Computed values

formula & space group & method & result \\
\hline
Pd₃Pb & Pm3̄m & DFT (r2SCAN) & conventional cell volume 67.81 Å³; number of formula units Z 1 \\
Mn₂GaSn & P4/mmm & DFT (r2SCAN) & conventional cell volume (4 atoms) 66.32 Å³; volume per atom 16.58 Å³ \\
Nb₂MoAl & Fm3̄m & DFT (PBEsol) & conventional cell volume (Z = 4) 262.7 Å³ \\
Na₂LiGaP₂ & Ibam & DFT (r2SCAN) & conventional cell volume 459.4 Å³; number of formula units Z 4 \\
ZrSnSSe₃ & Pmn2₁ & rev-vdW-DF2 & conventional cell volume (12 atoms) 307.5 Å³ \\
delta′-Ti2N & I41/amd & PET-OMat-S (machine-learned potential) & conventional cell volume 153.3 Å³; number of formula units Z 4; volume per atom 12.78 Å³ \\
La₄Bi₄O₃S₈F & I4̄2m & r²SCAN+rVV10 & conventional cell volume 888.0 Å³; number of atoms in the cell 40 \\
VCu₃ & I4/mmm & DFT (r2SCAN) & conventional cell volume (Z = 2) 95.47 Å³; volume per atom 11.93 Å³ \\
Pd₆AuIn₅ & Immm & DFT (PBEsol) & conventional cell volume 404.7 Å³; number of formula units Z 2 \\
LaPt₃P & P4mm & DFT (LDA) & conventional cell volume (Z = 1) 88.35 Å³ \\
MgCd₂Zn₃O₆ & Pmmm & MACE-MPA-0 (machine-learned potential) & conventional cell volume (Z = 1) 136.5 Å³ \\
LaFe₂Pb & P6₃/mmc & DFT (LDA) & conventional cell volume (8 atoms) 163.8 Å³ \\
ordered Ti₀.₂₅Hf₀.₇₅O₂ & Cmmm & PET-MAD-S 1.6 (machine-learned potential) & conventional cell volume (24 atoms) 287.7 Å³; volume per atom 11.99 Å³ \\
AgAl & P3m1 & DFT (r2SCAN) & conventional cell volume 66.31 Å³; number of atoms in the cell 4 \\
In₄SbTe₃ & I4/mmm & DFT (r2SCAN) & conventional cell volume 473.0 Å³; number of formula units Z 2 \\
TiCo₆Ge₃Si₃ & P3m1 & DFT (PBE) & conventional cell volume (13 atoms) 160.8 Å³; volume per atom 12.37 Å³ \\
InAlPSb & R3m & OFR2 & conventional cell volume (hexagonal axes, 24 atoms) 646.3 Å³ \\
CuAl & Pm3̄m & SevenNet-0 (machine-learned potential) & conventional cell volume (Z = 1) 26.61 Å³; volume per atom 13.31 Å³ \\
MnN₂ & P4̄m2 & DFT (r2SCAN) & conventional cell volume 37.77 Å³; number of atoms in the cell 3; volume per atom 12.59 Å³ \\
C14H20N2O10 & P-1 & r²SCAN+rVV10 & conventional cell volume (46 atoms) 384.6 Å³; volume per atom 8.360 Å³ \\
Nb3Au & Pm-3n & DFT (r2SCAN) & conventional cell volume (8 atoms) 142.1 Å³; volume per atom 17.76 Å³ \\
Ta₃GaB₄ & P6̄m2 & DFT (r2SCAN) & conventional cell volume (Z = 1) 88.88 Å³ \\
NiPt & P3m1 & PET-OMat-S (machine-learned potential) & conventional cell volume (6 atoms) 80.98 Å³; volume per atom 13.50 Å³ \\
In₂Ga₂AsP₃ & R3m & DFT (PBEsol) & conventional cell volume (hexagonal axes, 24 atoms) 565.2 Å³; volume per atom 23.55 Å³ \\
pyrite-type CdS₂ & Pa3̄ & r²SCAN+rVV10 & conventional cell volume (12 atoms) 251.6 Å³; volume per atom 20.97 Å³ \\
FeCrO3(PO4) & P21 & r²SCAN+U & conventional cell volume 280.8 Å³; number of atoms in the cell 20 \\
LaLiOS & P4/nmm & vdW-DF-cx & conventional cell volume (8 atoms) 139.3 Å³ \\
InGaO3 & R-3 & hybrid DFT (HSE06) & conventional cell volume (hexagonal axes, 30 atoms) 332.7 Å³ \\
B20 PtAl & - & PET-OMat (a learned potential that was trained on PBE), at its own relaxed structure and not DFT's & conventional cell volume (8 atoms) 118.6 Å³; volume per atom 14.83 Å³ \\
hexagonal K₃Bi & P6₃/mmc & PET-OMAD-S (machine-learned potential) & conventional cell volume 352.4 Å³; number of formula units Z 2 \\
BaPtSi3 & I4mm & hybrid DFT (HSE06) & conventional cell volume (10 atoms) 194.5 Å³ \\
Tl₂Cu₆Se₃S & Cm & hybrid DFT (HSE06) & conventional cell volume (24 atoms) 479.1 Å³; volume per atom 19.96 Å³ \\